Simulation summary

Formula, Symmetry, Functional, Remark, Result
Mo2Re2H3, P3m1, r²SCAN, -, volume of the unit cell (7 atoms) 68.18 Å³
Y16Hf15SiO56, R-3m, r²SCAN, -, volume of the unit cell (hexagonal axes) 3382 Å³; number of atoms in the cell 264
Ca3SeSi2C, Cmmm, SevenNet-l3i5 (machine-learned potential), -, volume of the unit cell 404.3 Å³; number of atoms in the cell 14
WMoIrCu, Pmm2, r²SCAN, -, volume of the unit cell 57.15 Å³; number of formula units Z 1; volume per atom 14.29 Å³
RbCrTe2, P-3m1, r²SCAN+rVV10, -, volume of the unit cell 122.5 Å³; number of atoms in the cell 4
Ba5Cr5O14, P-3m1, r²SCAN+U, -, volume of the unit cell (Z = 1) 340.6 Å³
Na2ReI6, P-31m, rVV10, not the ground state, volume of the unit cell 333.7 Å³; number of formula units Z 1
Ba2GeO4, Pna21, r²SCAN, -, volume of the unit cell (Z = 8) 954.2 Å³